compound	symmetry	system	theory	remark	result
Ba₂ZnF₆	I4/mmm, no. 139	O_F, Wyckoff site 4c, atomic coordinates 0, 0.5, 0	r2SCAN with HSE06 band edges	-	ZPL (e⁻ capture at q = 0) 4.83 eV; Franck-Condon shift dFC for capture of an electron by a center of charge 0 1.58 eV; mean phonon energy Eph for capture of an electron by the 0 charge state 35 meV; HR factor S, lower limit (e⁻ capture, charge state 0) 44.9; classical barrier for nonradiative electron capture in the 0 charge state 1.66 eV; peak emission energy Eem for electron capture at charge 0 (if radiative) 3.24 eV
Y₂ZnO₄	C2/m, no. 12	V_Zn	r2SCAN with HSE06 band edges	-	ZPL (e⁻ capture at q = -1) 2.96 eV; Franck-Condon shift dFC for capture of an electron by a center of charge -1 1.19 eV; mean phonon energy Eph for capture of an electron by the -1 charge state 45 meV; HR factor S, lower limit (e⁻ capture, charge state -1) 26.2; classical barrier for nonradiative electron capture in the -1 charge state 0.66 eV; peak emission energy Eem for electron capture at charge -1 (if radiative) 1.78 eV
BiMgVO5	P21/c	Si on V's site	r2SCAN with HSE06 band edges	further charges may be stable	ZPL (e⁻ capture at q = 0) 3.21 eV; Franck-Condon shift dFC for capture of an electron by a center of charge 0 1.20 eV; mean phonon energy Eph for capture of an electron by the 0 charge state 63 meV; HR factor S, lower limit (e⁻ capture, charge state 0) 19.1; classical barrier for nonradiative electron capture in the 0 charge state 0.85 eV; peak emission energy Eem for electron capture at charge 0 (if radiative) 2.02 eV
2-MnP₄	P-1, no. 2	Hᵢ	r2SCAN with HSE06 band edges	-	ZPL (h⁺ capture at q = 0) 0.90 eV; structural relaxation energy after a defect of charge 0 captures a hole 0.38 eV; mean phonon energy of the q → q + 1 hole-capture transition with q = 0 49 meV; lower bound to the Huang-Rhys S factor for hole capture at a centre in charge state 0 7.6; classical energy barrier for hole capture by multiphonon emission at charge 0 0.18 eV; luminescence peak if a centre of charge 0 captures a hole radiatively 0.52 eV